DFT results

Holes in the valence band of cesium sulfide (CsS3) (P-1) was studied in HSE06 + spin-orbit coupling, where its Seebeck coefficient at 900 K (doping 1e+18 per cm³) equals 723 μV/K, its Seebeck coefficient at 900 K (doping 1e+19 per cm³) equals 524 μV/K, its Seebeck coefficient at 900 K (doping 1e+20 per cm³) equals 326 μV/K and its Seebeck coefficient at 900 K (doping 1e+21 per cm³) equals 130 μV/K.

Negative charge carriers (e⁻) in PN2H (phospham) (P2_12_12_1) was studied in r2SCAN + spin-orbit coupling, where its Seebeck coefficient at 900 K (doping 1e+18 per cm³) equals -716 μV/K, its Seebeck coefficient at 900 K (doping 1e+19 per cm³) equals -518 μV/K, its Seebeck coefficient at 900 K (doping 1e+20 per cm³) equals -322 μV/K and its Seebeck coefficient at 900 K (doping 1e+21 per cm³) equals -139 μV/K.

Within r2SCAN + spin-orbit coupling, holes in the valence band of Tl3VO4 (thallium(I) orthovanadate) (Imm2) is found to have a Seebeck coefficient at 900 K (doping 1e+18 per cm³) of 726 μV/K, a Seebeck coefficient at 900 K (doping 1e+19 per cm³) of 528 μV/K, a Seebeck coefficient at 900 K (doping 1e+20 per cm³) of 332 μV/K and a Seebeck coefficient at 900 K (doping 1e+21 per cm³) of 155 μV/K.

Holes in the valence band of H-phase Ti2CS was studied in r2SCAN + spin-orbit coupling (remark: The undoped crystal's own electrons and holes change the coefficient by 10 μV/K or more up to 10²¹ per cm³ at 300 K, up to 10²¹ at 600 K and up to 10²¹ at 900 K, and the second set's often at heavier doping and lower temperature too. Those values, of which some even have their sign reversed, hang on the overlap, and on giving electrons and holes the same relaxation time. r2SCAN can close a real gap), where its Seebeck coefficient at 900 K (doping 1e+18 per cm³) equals -28 μV/K, its Seebeck coefficient at 900 K (doping 1e+19 per cm³) equals -28 μV/K, its Seebeck coefficient at 900 K (doping 1e+20 per cm³) equals -27 μV/K and its Seebeck coefficient at 900 K (doping 1e+21 per cm³) equals -12 μV/K.

Negative charge carriers (e⁻) in strontium hafnium oxide (Sr4HfO6) (R-3c) was studied in r2SCAN + spin-orbit coupling, where its Seebeck coefficient at 900 K (doping 1e+18 per cm³) equals -771 μV/K, its Seebeck coefficient at 900 K (doping 1e+19 per cm³) equals -573 μV/K, its Seebeck coefficient at 900 K (doping 1e+20 per cm³) equals -374 μV/K and its Seebeck coefficient at 900 K (doping 1e+21 per cm³) equals -170 μV/K.

Within HSE06 + spin-orbit coupling, negative charge carriers (e⁻) in KMgBO3 (P2_13) is found to have a Seebeck coefficient at 900 K (doping 1e+18 per cm³) of -555 μV/K, a Seebeck coefficient at 900 K (doping 1e+19 per cm³) of -358 μV/K and a Seebeck coefficient at 900 K (doping 1e+20 per cm³) of -173 μV/K.